DFT results

We ran r²SCAN+rVV10 on CsK2AgO2 (I4/mmm) and found that its ΔE(VB1–VB2) is 0.00 eV.

When Ti3VS8 (R-3m) is calculated with r²SCAN+rVV10, the mass per unit volume is 3.21 g/cm³.

We ran rVV10 on C7H5Br2NO2 (P-1) (+2% strain along the [010] axis, no transverse cell relaxation) (remark: doubtful) and found that its CBM effective mass is 5.83 mₑ.

When Sc2HfIr (Cmcm) is calculated with r²SCAN, the second-order elastic constant C11 is 128 GPa, the second-order elastic constant C12 is 76.5 GPa, the second-order elastic constant C13 is 63.8 GPa, the second-order elastic constant C22 is 131 GPa, the second-order elastic constant C23 is 64.3 GPa and the second-order elastic constant C33 is 112 GPa.